| Compound | Space group | Theory | Remark | Result |
|---|---|---|---|---|
| Pb5S2I6 | C2/m | revPBE+D3 | - | cell volume 903.8 Å³; number of formula units Z 2; volume per atom 34.76 Å³ |
| W2O5Cl2 | C2/c | r2SCAN+rVV10 | - | cell volume 634.7 Å³; number of atoms in the cell 36; volume per atom 17.63 Å³ |
| TaRhNi | P6_3/mmc | r2SCAN | - | cell volume 83.12 Å³; number of atoms in the cell 6; volume per atom 13.85 Å³ |
| ordered Ga0.5Al0.5As | Cm | PBEsol | - | cell volume (24 atoms) 547.8 Å³; volume per atom 22.82 Å³ |
| ordered Sc0.6In0.2Al0.2N | Imm2 | PET-OMAD-S (machine-learned potential) | - | cell volume (20 atoms) 218.2 Å³; volume per atom 10.91 Å³ |
| ilmenite-type LiNbO3 | - | optB88-vdW | - | cell volume (hexagonal axes) 338.8 Å³; number of formula units Z 6 |
| YAlO3 | R-3c | SCAN | - | cell volume (hexagonal axes, 30 atoms) 301.2 Å³ |
| K2C2O4 | Pbam | r2SCAN | - | cell volume 226.9 Å³; number of atoms in the cell 16 |
| Nb4AlC3 MAX phase | - | r2SCAN | - | cell volume (Z = 2) 207.5 Å³ |
| FeCo3Pt2 | P2/m | EAM (force field) | - | cell volume 72.79 Å³; number of formula units Z 1 |
| C8H28F10N4O2Ti2 | P2_1/c | MACE-MPA-0 (machine-learned potential) | not the ground state; doubtful: it relaxed to a cell whose proportions differ from the given one's by over 8% | cell volume 1145 Å³; number of formula units Z 2 |
| PbLaAlO4 | I4mm | LDA | - | cell volume 174.5 Å³; number of atoms in the cell 14 |